Calculated properties

At the r2SCAN meta-GGA level, the manganese aluminum silicide MnAlSi [I4mm] (at a temperature of 600 K) shows a lattice thermal conductivity (a) of 17 W/(m K), a lattice thermal conductivity (b) of 17 W/(m K) and a lattice thermal conductivity (c) of 15 W/(m K). According to r2SCAN meta-GGA, barium pyrovanadate (Ba2V2O7) [P-1] (at a temperature of 300 K) has a lattice thermal conductivity (a) of 1.1 W/(m K), a lattice thermal conductivity (b) of 1.0 W/(m K) and a lattice thermal conductivity (c) of 1.2 W/(m K). At the r2SCAN meta-GGA level, the zirconium ruthenium palladium antimonide Zr2RuPdSb2 [I-42d] (at a temperature of 600 K) shows a lattice thermal conductivity of 6.5 W/(m K), an isotopically pure lattice thermal conductivity of 6.6 W/(m K), a lattice thermal conductivity in 100 nm grains of 4.7 W/(m K), a lattice thermal diffusivity of 3.4 mm²/s, an isochoric heat capacity of 1.93 MJ/(m³ K) and a heat capacity weighted anharmonic linewidth percent of frequency of 0.82. According to r2SCAN meta-GGA, N3OTi4 [Pm-3m] (at a temperature of 600 K) (remark: metallic, and in good metals electrons carry most of the heat; by r2SCAN, their part is 26 W/(m K) at 300 K; the lattice part leaves out scattering by electrons, so may be too high) has a lattice thermal conductivity of 22 W/(m K), an isotopically pure lattice thermal conductivity of 23 W/(m K), a lattice thermal conductivity in 100 nm grains of 12 W/(m K), a lattice thermal diffusivity of 5.4 mm²/s, an isochoric heat capacity of 4.04 MJ/(m³ K) and a heat capacity weighted anharmonic linewidth percent of frequency of 2.5. At the r2SCAN meta-GGA level, 10H-zinc sulfide (at a temperature of 600 K) shows a lattice thermal conductivity (a) of 12 W/(m K), a lattice thermal conductivity (b) of 12 W/(m K) and a lattice thermal conductivity (c) of 10 W/(m K). At the r2SCAN meta-GGA level, BaGaPO [P3m1] (at 600 K) shows a lattice thermal conductivity (a) of 2.7 W/(m K), a lattice thermal conductivity (b) of 2.7 W/(m K) and a lattice thermal conductivity (c) of 1.9 W/(m K). At the r2SCAN meta-GGA level, dibarium trisilicate (Ba2Si3O8) [P2_1/c] (at a temperature of 600 K) shows a lattice thermal conductivity of 1.2 W/(m K), an isotopically pure lattice thermal conductivity of 1.2 W/(m K), a lattice thermal conductivity in 100 nm grains of 1.1 W/(m K), a lattice thermal diffusivity of 0.50 mm²/s, an isochoric heat capacity of 2.30 MJ/(m³ K) and a heat capacity weighted anharmonic linewidth percent of frequency of 6.3. At the r2SCAN meta-GGA level, double perovskite La2MgO6Pt (at a temperature of 300 K) shows a lattice thermal conductivity (a) of 5.5 W/(m K), a lattice thermal conductivity (b) of 4.3 W/(m K) and a lattice thermal conductivity (c) of 5.5 W/(m K).